Simulation summary

crystal & symmetry & case & method & remark & charge state with the lowest formation energy at every EF in the gap [e] \\
\hline
GaN (gallium nitride) & - & complex of a Be interstitial and an Al-for-Ga substitution & HSE06 & shallow levels aren't counted & 2 \\
Si (silicon) & - & Ge at a substitutional site & HSE06 & shallow levels aren't counted & 0 \\
2H-molybdenum disulfide & No. 194 & complex of a W-for-Mo substitution and a P-for-S substitution & HSE06 & shallow levels aren't counted & -1 \\
rutile GeO2 & P42/mnm & F on O's site next to interstitial H & HSE06 & shallow levels aren't counted & 2 \\
zinc-blende InP & F-43m & Mg on In's site next to O on P's site & HSE06 & shallow levels aren't counted & 0 \\
beta-gallium oxide & No. 12 & complex of a Zr-for-Ga substitution and a F-for-O substitution & HSE06 & shallow levels aren't counted & 2 \\
4H-silicon carbide & No. 186 & P-for-C substitution & HSE06 & shallow levels aren't counted & 1 \\